Simulation summary

Q: What does r²SCAN give for TiPt6In (P4/mmm)?
A: The ε″ (interband, 0.5 eV) is 16, the ε″ (interband, 0.75 eV) is 30, the ε″ (interband, 1 eV) is 42, the ε″ (interband, 1.25 eV) is 50, the ε″ (interband, 1.5 eV) is 39 and the ε″ (interband, 2 eV) is 39.